Computed values

* Ga2PtLa (Cmcm): r2SCAN unit cell volume (16 atoms) 340.4 Å³